Calculated properties

Calculations on the Ag-In-Sn compound AgInSn<sub>2</sub> (space group P4/mmm) with GGA-PBEsol yield a unit cell volume of 94.28 Å³, a number of atoms in the cell of 4 and a volume per atom of 23.57 Å³. With GGA-PBE, we obtain for ordered Al<sub>1.5</sub>Ga<sub>0.5</sub>O<sub>3</sub> (space group R-3) a unit cell volume (hexagonal axes) of 542.6 Å³ and a number of atoms in the cell of 60. With r2SCAN meta-GGA, we obtain for TlHgInBr<sub>5</sub>Cl (space group P1) a unit cell volume (Z = 1) of 311.1 Å³ and a volume per atom of 34.57 Å³. Calculations on the Ti-Mo-Cu-Ni compound Ti<sub>8</sub>Mo<sub>2</sub>CuNi (space group I4/mmm) with GGA-PBEsol yield a unit cell volume (Z = 2) of 361.4 Å³ and a volume per atom of 15.06 Å³. With r²SCAN+rVV10, we obtain for Rb<sub>2</sub>CdI<sub>4</sub> (rubidium cadmium iodide) (space group P2<sub>1</sub>/m) a unit cell volume of 625.0 Å³ and a number of atoms in the cell of 14. Calculations on ordered In<sub>0.375</sub>Ga<sub>0.625</sub>P (space group Pm) with GFN1-xTB (tight binding) yield a unit cell volume (16 atoms) of 377.0 Å³. Calculations on In<sub>2</sub>Al<sub>3</sub>N<sub>5</sub> (indium aluminum nitride) (space group I-4m2) with DFT-LDA yield a unit cell volume of 240.7 Å³ and a number of formula units Z of 2. With PET-MAD-S 1.6 (machine-learned potential), we obtain for NaIn<sub>2</sub>BiI<sub>6</sub> (sodium indium bismuth iodide) (space group R3) a unit cell volume (hexagonal axes, Z = 3) of 1305 Å³ and a volume per atom of 43.49 Å³. With MS-B86bl, we obtain for Ru3Ge (space group P63/mmc) a unit cell volume (Z = 2) of 109.5 Å³. With SevenNet-0 (machine-learned potential), we obtain for the Sc-Al-Ga compound ScAl<sub>2</sub>Ga<sub>6</sub> (space group P6/mmm) a unit cell volume (Z = 1) of 160.3 Å³ and a volume per atom of 17.81 Å³. With r2SCAN meta-GGA, we obtain for NpNbO<sub>4</sub> (neptunium niobium oxide) (space group C2/c) a unit cell volume of 319.4 Å³, a number of formula units Z of 4 and a volume per atom of 13.31 Å³. With r2SCAN meta-GGA, we obtain for Sm<sub>6</sub>Ni<sub>16</sub>Si<sub>7</sub> (samarium nickel silicide) (space group Fm-3m) a unit cell volume of 1645 Å³, a number of atoms in the cell of 116 and a volume per atom of 14.18 Å³.